We ran PBE+U on Ni2LiF6 (#102) and found that its unit-cell volume (18 atoms) is 196.0 Å³.
We ran r²SCAN+rVV10 on In2LaLiBr6 (#14) and found that its unit-cell volume (20 atoms) is 634.8 Å³.
We ran DFT-r2SCAN on barium platinate (BaPtO3) (#221) and found that its unit-cell volume (Z = 1) is 67.35 Å³.
We ran vdW-DF3-opt2 on Sr2MgBN3 (P4/mmm) and found that its unit-cell volume is 110.1 Å³ and its number of atoms in the cell is 7.
We ran DFT-r2SCAN on CuPt-ordered InAs0.5P0.5 (#160) and found that its unit-cell volume (hexagonal axes, 12 atoms) is 325.1 Å³.
When AlCu2Mo (#99) is calculated with DFT-PBEsol, the unit-cell volume (Z = 1) is 52.19 Å³ and the volume per atom is 13.05 Å³.
We ran DFT-r2SCAN on Al4In2CdLa (#123) and found that its unit-cell volume (Z = 1) is 185.8 Å³.
When AlPtMo6 (#200) is calculated with DFT-PBEsol, the unit-cell volume is 120.8 Å³ and the number of atoms in the cell is 8.